{"compound": "Ti₂SiSb₃", "space_group": "#115", "method": "r2SCAN", "states at the Fermi level per eV per atom of its element (Ti 3d)": 0.72, "states at the Fermi level per eV per atom of its element (Si 3p)": 0.095, "states at the Fermi level per eV per atom of its element (Sb 5s)": 0.013, "states at the Fermi level per eV per atom of its element (Sb 5p)": 0.14}
{"compound": "Na₂Y₃AgSe₆", "space_group": "#12", "method": "r2SCAN+rVV10 shifted to the HSE06 gap", "refractive index at 589 nm (perpendicular to the ab plane)": 2.54, "refractive index at 589 nm (along b)": 2.67, "refractive index at 589 nm (along a)": 2.67}
{"compound": "bcc tantalum", "method": "r2SCAN", "mean Bader basin volume (Ta) [Å³]": 18.1}
{"compound": "C₁₂H₂₂N₂O₂S₂", "space_group": "#2", "method": "r2SCAN+SOC", "valence spin splitting [meV]": 0.00, "valence spin splitting coefficient α [eV Å]": 0.00, "conduction spin splitting [meV]": 0.00, "conduction spin splitting coefficient α [eV Å]": 0.00}
{"compound": "BaAgZnSn₂", "space_group": "#119", "method": "r2SCAN", "states at the Fermi level [per eV per atom]": 0.32}
{"compound": "CsNpSeS", "space_group": "#164", "method": "r2SCAN+rVV10", "hole mass (in the ab plane) [m_e]": 0.53}
{"compound": "Ag₂CuAu₂", "space_group": "#107", "system": "on the lattice of Ag2CuIn2", "method": "PBEsol", "density of states within about 0.2 eV of the Fermi level [states/eV per atom]": 0.330}
{"compound": "Ca₂Pt₂Al", "space_group": "#71", "method": "r2SCAN", "elastic constant (C44) [GPa]": 25.2, "elastic constant (C55) [GPa]": 33.1, "elastic constant (C66) [GPa]": 53.6}
{"compound": "Tl4Zr6CCl18", "space_group": "C2/m", "method": "r2SCAN+rVV10", "formation energy [eV/atom]": -1.91}
{"compound": "V3OI7", "space_group": "P3m1", "method": "r2SCAN+U+rVV10", "magnetisation [T]": 0.21}
{"compound": "Ni4TiGeRe4Te2O28", "space_group": "P312", "method": "r2SCAN", "bulk modulus [GPa]": 50}
{"compound": "Sc₆Ni₂Ag", "space_group": "#71", "method": "r2SCAN", "interband ε2 (3 eV)": 11, "interband ε2 (5 eV)": 5.3}
{"compound": "Ba₄SSe₃", "space_group": "#47", "method": "PBEsol", "volume [Å³/atom]": 34.3}
{"compound": "LaYS₂", "space_group": "#160", "method": "r2SCAN", "absorption of a small sphere in water (400 to 700 nm) [μm²/μm³]": 37, "absorption of a small sphere in water (700 to 1350 nm) [μm²/μm³]": 6.4}
{"compound": "K2NiF4-type Ca2GeO4", "space_group": "I4/mmm", "system": "+0.5% uniaxial strain along [110]", "method": "TPSS", "energy relative to the unstrained cell [meV/atom]": 0.128, "uniaxial stress, positive in tension [GPa]": 1.015}
{"compound": "TiFeSi", "space_group": "P-62m", "method": "r2SCAN+rVV10", "density of states within about 0.4 eV of the Fermi level [states/eV per atom]": 0.637, "spin polarisation near the Fermi level [%]": 2.64, "largest spin moment on one atom [μB]": 1.510}